First-principles data

We ran r²SCAN on Ge1 Rh3 Ti2 [Cmmm, #65] and found that its mean imaginary dielectric constant ε₂ due to interband transitions at wavelengths of 800 to 2500 nm is 26.
We ran r²SCAN+U on Ca2MnRuO6 [P21/c] and found that its shortest Mn–O bond length is 1.92 angstrom, its shortest Ru–O bond length is 1.96 angstrom and its shortest Ca–O bond length is 2.31 angstrom.
We ran r²SCAN shifted to the HSE06 gap on Ce1 Cu2 Na2 Se4 [C2/m, #12] and found that its RI (long-wavelength limit) is 2.79, its ε_inf is 7.79, its optical constant n at 589 nm is 3.30, its birefringence in the long-wavelength limit is 0.484, its 589 nm birefringence is 1.159 and its threshold energy for direct absorption of 1 per micrometer is 1.18 eV.
When Ba1 In5 Ir1 [P4/mmm, #123] is calculated with r²SCAN, the bare intraband plasma frequency ħω_p is 4.62 eV, the minimum unscreened plasma energy over polarizations is 4.33 eV, the first (lowest) plasmon energy is 11.52 eV, the localized surface plasmon resonance quality factor −ε1/ε2 at 633 nm is 0.47, the αs (opaque sample) is 37 % and the luminous transmittance of a 10 nm thick film is 26 %.
When P2 S6 Zn2 [P-1, #2] is calculated with r²SCAN+rVV10, the effective electron mass along a direction 5° from [010] is 0.55 mₑ, the electron eff. mass (25° off the (100) normal) is 0.87 mₑ and the me* (5° from c*) is 2.0 mₑ.
When Au4Ag2ZnCd [I4/mmm] is calculated with r²SCAN, the lattice constant a is 4.199 angstrom, the cell length c is 15.71 angstrom, the theoretical density is 14.17 g/cc, the average nearest-neighbor distance is 2.854 angstrom, the shortest Zn–neighbor distance in the first coordination shell is 2.834 angstrom and the longest Zn bond length in the first coordination shell is 2.969 angstrom.
When the (100) surface of Ca3YTi4O12 [Pm] (ending in 2 O over O and, on the other side, ending in 2 O over O, CaYTi2, O, 2 O, 2 O and O) is calculated with r²SCAN, the avg. surface energy γs is 1.33 J/m2 and the tensile surface stress averaged over both faces and all in-plane directions is 1.5 N/m.
When Ir3 Pt1 Zr4 [Pm, #6] is calculated with r²SCAN, the DOS at EF with SOC is 0.75 per eV per atom and the binding energy per atom relative to free atoms (SOC included) is 6.84 eV per atom.
We ran r²SCAN on the NbPtSi/AlP(001) interface and found that its specific interface energy γi is 1.10 J/m2.
We ran r²SCAN on the point defect Si(P) in Ba1 Ni2 O8 P2 [R-3, #148] (1-in-8 replacement) (remark: not the ground state) and found that its total magnetic moment per cell is 15 μ_B and its largest on-site spin moment is 1.676 μ_B.
When As4 Ti1 Zr3 [P3m1, #156] is calculated with LDA, the electronic density of states near the Fermi level (within about 0.2 eV) is 0.366 states/eV per atom.
We ran r²SCAN+rVV10 on As2 Cs2 Ga1 K1 [Ibam, #72] and found that its electron occupation of the 4p subshell per gallium atom is 1.9, its electron occupation of the 4s subshell per arsenic atom is 1.6, its occupied As 4s band center relative to the valence band maximum is -9.50 eV, its electron occupation of the 4p subshell per arsenic atom is 4.3 and its occupied As 4p band center relative to the valence band maximum is -1.26 eV.
We ran r²SCAN on Ca3 N6 Np2 Pa1 [C2/m, #12] and found that its total magnetic moment per atom is 0.58 μB per atom.
When Sn on In's site next to a vacancy of P in zinc-blende InP [F-43m] is calculated with HSE (remark: at or just beyond a band edge in HSE06), the (0/-) acceptor level above the valence band is 1.39 eV and the (0/-) acceptor level below the conduction band is -0.03 eV.
We ran r²SCAN on ScFeSi3 [I4mm] and found that its theoretical density is 4.19 g/cc, its signed distance to the hull of all other phases (positive above) is 144 meV per atom, its cohesive energy is 4.91 eV per atom and its N(EF) is 0.37 per eV per atom.
When Ni1 Sr4 [Cmce, #64] is calculated with r²SCAN+rVV10, the bandwidth of hyperbolic dispersion is 0.00 eV and the mean imaginary dielectric constant ε₂ due to interband transitions at wavelengths of 800 to 2500 nm is 33.